Computed values

formula; symmetry; case; lab value; theory; remark; result
Mg5Ir; C2/m; -; -; r²SCAN; -; "E_above_hull 77 meV/atom; cohesive energy 2.80 eV atom⁻¹; electronic density of states at the Fermi level N(EF) 0.30 per eV per atom; Sommerfeld constant without mass enhancement 4.20 mJ/(mol K²); density ρ 4.49 g/cm3; ΔEf with SOC -0.172 eV atom⁻¹"
Ge1 O4 Si1; C222_1, No. 20; -; -; GGA-PBEsol; -; "average linear CTE at room temperature 16.88 10⁻⁶/K; thermodynamic Grüneisen parameter γth at room temperature 0.456; Cp (300 K) 99.30 J/(mol K); S(298.15 K) 106.50 J/(mol K)"
Au3 Nb5; P4/mmm, No. 123; -; -; PBEsol+DMFT; -; electronic specific heat coefficient Cel/T 14.696 mJ/(mol K²)
Y2MnCuSi4; Amm2; on the lattice of La2MnCuSi4; -; PBEsol+DMFT; -; electronic specific heat coefficient Cel/T 46.896 mJ/(mol K²)
Br1 H1 K2 O1; P2_1/m, No. 11; -; -; r²SCAN; -; "vibrational contribution to the entropy at 50 K 25.5 J/(mol K); vibrational contribution to the entropy at 100 K 67.0 J/(mol K); vibrational contribution to the entropy at 200 K 127.0 J/(mol K); vibrational contribution to the entropy at 298 K 167.0 J/(mol K); vibrational contribution to the entropy at 600 K 244.0 J/(mol K); vibrational contribution to the entropy at 1000 K 302.5 J/(mol K)"
Cu2CdSnS4; Pmn21; -; -; r²SCAN; -; "vibrational contribution to the entropy at 50 K 38.4 J/(mol K); vibrational contribution to the entropy at 100 K 100.0 J/(mol K); vibrational contribution to the entropy at 200 K 200.0 J/(mol K); vibrational contribution to the entropy at 298 K 270.4 J/(mol K); vibrational contribution to the entropy at 600 K 403.2 J/(mol K); vibrational contribution to the entropy at 1000 K 504.0 J/(mol K)"
Al1 Ni1 Si1 Y2; Imm2, No. 44; -; -; r²SCAN; -; "E_above_hull 110 meV/atom; cohesive energy 4.88 eV atom⁻¹; electronic density of states at the Fermi level N(EF) 0.57 per eV per atom; Sommerfeld constant without mass enhancement 6.75 mJ/(mol K²); density ρ 4.91 g/cm3"
S1 Se1 Ti1; Pnma, No. 62; -; -; GGA-PBEsol; -; "lowest ω_opt(Γ) (< 0 if imaginary) 27.41 1/cm; average linear CTE at room temperature 20.37 10⁻⁶/K; thermodynamic Grüneisen parameter γth at room temperature 0.802; Cp (300 K) 69.72 J/(mol K); S(298.15 K) 93.75 J/(mol K)"
amorphous Hf0.73Lu0.16Al0.11OxNy (N/(N+O) = 0.5); -; -; -; r2SCAN+rVV10; a learned potential made the glass; "S_vib at room temperature 2.50 k_B per atom; zero-point energy per atom 68.1 meV/atom"
KSbO3-type Bi3Ir3O11; -; -; -; r²SCAN; -; "E_above_hull 0.0 meV/atom; cohesive energy 4.60 eV atom⁻¹; electronic density of states at the Fermi level N(EF) 0.20 per eV per atom; Sommerfeld constant without mass enhancement 8.0 mJ/(mol K²); density ρ 11.03 g/cm3; ΔEf with SOC -1.042 eV atom⁻¹"
Al3 Mn2; I4/mmm, No. 139; -; -; PBEsol+DMFT; -; electronic specific heat coefficient Cel/T 46.730 mJ/(mol K²)
B2 Ta3; P4/mbm, No. 127; -; density 15 g/cm³ (X-ray); r²SCAN; -; "volume V at room temperature 12.65 Å3/atom; mass density at room temperature 14.82 g/cm3; B_static 272 GPa; incompressibility at 0 K 268 GPa; incompressibility at room temperature 266 GPa; Cp at room temperature 102.0 J/(mol K)"
Ca5As4; Cmce; -; -; r2SCAN+rVV10; -; "vibrational contribution to the entropy at 50 K 28.8 J/(mol K); vibrational contribution to the entropy at 100 K 104.4 J/(mol K); vibrational contribution to the entropy at 200 K 228.6 J/(mol K); vibrational contribution to the entropy at 298 K 311.4 J/(mol K); vibrational contribution to the entropy at 600 K 464.4 J/(mol K); vibrational contribution to the entropy at 1000 K 577.8 J/(mol K)"
Ga4 Mn1 Rh5; P4/mmm, No. 123; -; -; r²SCAN; -; "E_above_hull 30 meV/atom; cohesive energy 4.89 eV atom⁻¹; electronic density of states at the Fermi level N(EF) 0.19 per eV per atom; Sommerfeld constant without mass enhancement 4.6 mJ/(mol K²); density ρ 10.33 g/cm3"
Al1 Au1 S2; P6_3/mmc, No. 194; -; -; r²SCAN; -; "vibrational contribution to the entropy at 50 K 18.4 J/(mol K); vibrational contribution to the entropy at 100 K 41.6 J/(mol K); vibrational contribution to the entropy at 200 K 83.6 J/(mol K); vibrational contribution to the entropy at 298 K 116.0 J/(mol K); vibrational contribution to the entropy at 600 K 180.8 J/(mol K); vibrational contribution to the entropy at 1000 K 230.8 J/(mol K)"
NbWCo10; P312; at 1.5 GPa; -; PBEsol+DMFT; -; electronic specific heat coefficient Cel/T 86.42 mJ/(mol K²)
Co4 Cr3 Fe1; I4/mmm, No. 139; -; -; PBEsol+DMFT; -; electronic specific heat coefficient Cel/T 38.312 mJ/(mol K²)
Ag1 At1 Mn1 O6; P312, No. 149; -; -; r²SCAN; -; "E_above_hull 140 meV/atom; electronic density of states at the Fermi level N(EF) 0.17 per eV per atom; Sommerfeld constant without mass enhancement 3.60 mJ/(mol K²); density ρ 6.75 g/cm3; ΔEf with SOC -0.648 eV atom⁻¹"
Ge2 Mn2 Y1; I4/mmm, No. 139; -; -; r²SCAN; -; "molar heat capacity at constant volume at 50 K 34.5 J/(mol K); molar heat capacity at constant volume at 100 K 79.0 J/(mol K); molar heat capacity at constant volume at 200 K 109.5 J/(mol K); molar heat capacity at constant volume at 298 K 117.5 J/(mol K); molar heat capacity at constant volume at 600 K 123.0 J/(mol K); molar heat capacity at constant volume at 1000 K 124.0 J/(mol K)"
Co1 Cu1 O12 V4; P1, No. 1; -; -; r2SCAN+U; -; "molar heat capacity at constant volume at 50 K 59 J/(mol K); molar heat capacity at constant volume at 100 K 151 J/(mol K); molar heat capacity at constant volume at 200 K 266 J/(mol K); molar heat capacity at constant volume at 298 K 328 J/(mol K); molar heat capacity at constant volume at 600 K 405 J/(mol K); molar heat capacity at constant volume at 1000 K 432 J/(mol K)"
Ta2CSe2; R-3m; -; -; r2SCAN+rVV10; -; "E_above_hull 0.0 meV/atom; cohesive energy 6.87 eV atom⁻¹; electronic density of states at the Fermi level N(EF) 0.18 per eV per atom; Sommerfeld constant without mass enhancement 2.10 mJ/(mol K²); density ρ 10.16 g/cm3; ΔEf with SOC -0.911 eV atom⁻¹"
Ni11Ta27W62 glass; -; -; -; r²SCAN; "a learned potential made the glass; some cells are partly ordered"; "density of states N(EF) 0.76 per eV per atom; Sommerfeld constant from the bare density of states 2.2 ×10⁻⁴ k_B/K per atom"
Er1 Ge1 Ni1 Si2; Cmmm, No. 65; -; -; r2SCAN+DMFT at 600 K with a fixed double counting; 4f levels left out; "minimum of the magnetic-ion character at the VBM and at the CBM (DMFT, 0 if gapless or if the gap is set by a wide band) 0.00 %; electronic heat capacity coefficient by DMFT 2.75 mJ/(mol K²)"
Pd6Ag5Zn; Cmmm; -; -; r²SCAN; -; "E_above_hull 38 meV/atom; cohesive energy 3.51 eV atom⁻¹; electronic density of states at the Fermi level N(EF) 0.39 per eV per atom; Sommerfeld constant without mass enhancement 11.0 mJ/(mol K²); density ρ 10.94 g/cm3"